La4Cu2O (space group I4/mmm); r2SCAN; 5d orbital population per La atom (occupied states) 2.2; E_F-referenced center of mass of the occupied La 5d partial DOS -1.44 eV; 4f orbital population per La atom (occupied states) 0.1; E_F-referenced center of mass of the occupied La 4f partial DOS -2.03 eV; 3d orbital population per Cu atom (occupied states) 9.6; E_F-referenced center of mass of the occupied Cu 3d partial DOS -3.11 eV
Cs2Sn3Br8 (space group C2/m); r2SCAN+rVV10; 5p orbital population per Cs atom (occupied states) 6.0; cesium 5p band centre (filled states only, valence band top at zero) -7.61 eV; 5s orbital population per Sn atom (occupied states) 1.9; tin 5s band centre (filled states only, valence band top at zero) -4.97 eV; 5p orbital population per Sn atom (occupied states) 1.5; 4p orbital population per Br atom (occupied states) 5.5
Ba3MgSi2 (space group Ibam); r2SCAN; 5p orbital population per Ba atom (occupied states) 6.0; barium 5p band centre (filled states only, valence band top at zero) -13.94 eV; 3p orbital population per Si atom (occupied states) 4.3; silicon 3p band centre (filled states only, valence band top at zero) -1.08 eV
NaTiSbO5 (space group C2/c); r2SCAN; 2p orbital population per O atom (occupied states) 5.0; oxygen 2p band centre (filled states only, valence band top at zero) -2.03 eV
ErTiSi (space group P4/nmm); r2SCAN; 5d orbital population per Er atom (occupied states) 2.1; E_F-referenced center of mass of the occupied Er 5d partial DOS -1.93 eV; 3d orbital population per Ti atom (occupied states) 2.9; E_F-referenced center of mass of the occupied Ti 3d partial DOS -1.39 eV; 3p orbital population per Si atom (occupied states) 3.3; E_F-referenced center of mass of the occupied Si 3p partial DOS -2.41 eV
RaLa2Mn2O7 (space group I4/mmm); r2SCAN+U; 2p orbital population per O atom (occupied states) 5.0; E_F-referenced center of mass of the occupied O 2p partial DOS -3.66 eV
Zr2Rh3Sn2 (space group R3m); r2SCAN; 4d orbital population per Zr atom (occupied states) 2.9; E_F-referenced center of mass of the occupied Zr 4d partial DOS -2.94 eV; 4d orbital population per Rh atom (occupied states) 8.4; E_F-referenced center of mass of the occupied Rh 4d partial DOS -3.19 eV; 5s orbital population per Sn atom (occupied states) 1.3; E_F-referenced center of mass of the occupied Sn 5s partial DOS -8.52 eV
C26H20MnN10O4S2 (space group P-1); r2SCAN+rVV10; 2p orbital population per N atom (occupied states) 3.4; nitrogen 2p band centre (filled states only, valence band top at zero) -5.08 eV; 1s orbital population per H atom (occupied states) 0.6; hydrogen 1s band centre (filled states only, valence band top at zero) -7.45 eV; 3p orbital population per S atom (occupied states) 4.3; sulfur 3p band centre (filled states only, valence band top at zero) -2.74 eV
AuZnGe (space group F-43m); r2SCAN; 5d orbital population per Au atom (occupied states) 9.6; E_F-referenced center of mass of the occupied Au 5d partial DOS -5.58 eV; 3d orbital population per Zn atom (occupied states) 10; E_F-referenced center of mass of the occupied Zn 3d partial DOS -7.58 eV; 4s orbital population per Ge atom (occupied states) 1.8; E_F-referenced center of mass of the occupied Ge 4s partial DOS -8.41 eV
HfP2 (space group I4/mcm); r2SCAN; 5d orbital population per Hf atom (occupied states) 3.0; E_F-referenced center of mass of the occupied Hf 5d partial DOS -3.47 eV; 3p orbital population per P atom (occupied states) 3.6; E_F-referenced center of mass of the occupied P 3p partial DOS -3.64 eV
Y2SnSi (space group Amm2); r2SCAN; 3p orbital population per Si atom (occupied states) 3.0; E_F-referenced center of mass of the occupied Si 3p partial DOS -2.68 eV
La6InSn (space group P4/mmm); r2SCAN; 5d orbital population per La atom (occupied states) 2.3; E_F-referenced center of mass of the occupied La 5d partial DOS -1.14 eV; 4f orbital population per La atom (occupied states) 0.1; E_F-referenced center of mass of the occupied La 4f partial DOS -0.83 eV; 5s orbital population per In atom (occupied states) 1.2; E_F-referenced center of mass of the occupied In 5s partial DOS -5.19 eV